Calculated properties

Formula & Space group & Method & Result \\
\hline
Ag2ZrF6 & C2/c & DFT-r2SCAN & volume of the unit cell (Z = 4) 472.3 Å³ \\
Cu$_{2}$Pt & P-62m & r2SCAN+rVV10 & cell volume 118.0 Å³; number of formula units Z 3 \\
1T-NiTe$_{2}$ & P-3m1 & DFT-PBEsol & cell volume V 65.25 Å³; number of atoms in the cell 3 \\
PtSi$_{2}$Ti & Pmn2$_{1}$ & DFT-PBE & volume of the unit cell (Z = 2) 124.2 Å³ \\
Fe4Ni & I4/m & DFT-r2SCAN & volume of the conventional unit cell (Z = 2) 116.1 Å³; volume per atom 11.61 Å³ \\
Na2Zn2W3O12 & P1 & DFT-r2SCAN & conventional cell volume (19 atoms) 285.0 Å³ \\
PdRu$_{5}$Si$_{4}$ & P4/mmm & TM & unit-cell volume 127.6 Å³; number of atoms in the cell 10 \\
Ge3Si3N8 & C2 & MACE-MPA-0 (machine-learned potential) & unit cell volume 300.2 Å³; number of formula units Z 2 \\
Mo$_{2}$STe$_{3}$ & P-3m1 & rev-vdW-DF2 & conventional cell volume 280.1 Å³; number of formula units Z 2 \\
BaO$_{6}$SrTi$_{2}$ & Fm-3m & SevenNet-0 (machine-learned potential) & unit-cell volume 508.5 Å³; number of formula units Z 4 \\
wurtzite SZn & P6$_{3}$mc & DFT-PBE & cell volume (4 atoms) 80.74 Å³ \\
BiNiZr & F-43m & vdW-DF3-opt2 & unit cell volume 241.9 Å³; number of formula units Z 4 \\
Al$_{2}$LiNaSe$_{4}$ & Fmm2 & DFT-PBEsol & volume of the conventional unit cell 787.8 Å³; number of formula units Z 4 \\
FLaSn & P4/nmm & DFT-r2SCAN & unit-cell volume (Z = 2) 151.0 Å³ \\
HgNa$_{2}$S$_{3}$SiTe & Cm & r2SCAN+D3(BJ)-ATM & cell volume (16 atoms) 399.1 Å³ \\
C$_{4}$HfMoTa$_{2}$ & R3m & DFT-r2SCAN & cell volume V (hexagonal axes) 269.4 Å³; number of formula units Z 3 \\
Cu$_{4}$Mg$_{2}$PtRh & I4/mmm & DFT (LDA) & unit-cell volume 205.1 Å³; number of atoms in the cell 16 \\
ReSTe & P63mc & r2SCAN+rVV10 & unit cell volume (6 atoms) 125.1 Å³ \\
RuAs4 & C2221 & DFT-HSE06 & volume of the unit cell (20 atoms) 372.3 Å³ \\
HgPb3S4 & P-43m & DFT (LDA) & unit cell volume (Z = 1) 255.8 Å³ \\
CaIrNi & P4$_{1}$22 & DFT-r2SCAN & conventional cell volume (Z = 4) 196.2 Å³ \\
N$_{2}$O$_{2}$Ti$_{3}$ & R-3m & DFT-r2SCAN & volume of the unit cell (hexagonal axes) 223.7 Å³; number of atoms in the cell 21; volume per atom 10.65 Å³ \\
AgAuPd & C2 & DFT-PBEsol & unit cell volume (Z = 4) 191.4 Å³; volume per atom 15.95 Å³ \\
CrIrTiZn & F-43m & DFT-PBEsol & volume of the unit cell 220.5 Å³; number of formula units Z 4 \\